Within r²SCAN, CsSb$_2$S$_4$ (P$\bar{1}$, #2) is found to have a bulk modulus of 14 GPa.
Within r2SCAN+rVV10, C$_{19}$H$_{16}$O$_2$ (P$\bar{1}$, #2) is found to have an elastic constant (C44) of 10.6 GPa, an elastic constant (C55) of 3.8 GPa, an elastic constant (C66) of 2.5 GPa, an elastic constant (C14) of 0.6 GPa, an elastic constant (C15) of -0.1 GPa and an elastic constant (C16) of 0.2 GPa.